{"compound": "BiSb3Se6", "space_group": "P21/m", "system": "Te on Sb's site, site 2e at 0.35 0.25 0.93, in the growth that favours it most", "method": "r2SCAN+rVV10 with HSE06 band edges", "E_f(q = +1, EF = E_VBM) [eV]": -0.10, "E_f(q = 0, EF = E_VBM) [eV]": 0.60, "E_f(q = -1, EF = E_VBM) [eV]": 1.06}
{"compound": "Cu₂MgSiTe₃S", "space_group": "Cm", "system": "magnesium-site vacancy (V_Mg), in the growth that favours it most", "method": "r2SCAN+rVV10 with HSE06 band edges", "remark": "further charges may be stable", "E_f(q = -1, EF = E_VBM) [eV]": 1.50, "E_f(q = -2, EF = E_VBM) [eV]": 1.82}
{"compound": "Ca₄GeN₄", "space_group": "P2₁/c", "system": "germanium-on-nitrogen antisite (Ge_N), site 4e at 0.4 0.52 0.61, in the growth that favours it most", "method": "r2SCAN with HSE06 band edges", "remark": "further charges may be stable", "E_f(q = 0, EF = E_VBM) [eV]": 2.53, "E_f(q = -1, EF = E_VBM) [eV]": 4.36}
{"compound": "ZnCN₂", "space_group": "I4̄2d", "system": "chromium at the zinc position (Cr_Zn), in equilibrium with the phases into which the crystal would decompose", "method": "r2SCAN with HSE06 band edges", "E_f(q = +2, EF = E_VBM) [eV]": -0.30, "E_f(q = +1, EF = E_VBM) [eV]": 0.03, "E_f(q = 0, EF = E_VBM) [eV]": 2.10, "E_f(q = -1, EF = E_VBM) [eV]": 5.86, "E_f(q = -2, EF = E_VBM) [eV]": 10.41}